First-principles data

formula; system; functional; remark; result
rocksalt AlN; N vacancy (V_{N}); r2SCAN with HSE06 band edges; -; "transition level above valence band (0/-2) 5.14 eV; transition level below conduction band (0/-2) 0.91 eV"
zincblende ZnSe; Al–Al complex (Al_{Zn}–Al_{Zn}); HSE06; at or just beyond a band edge in HSE06; "transition level above valence band (+2/0) 2.44 eV; transition level below conduction band (+2/0) -0.03 eV"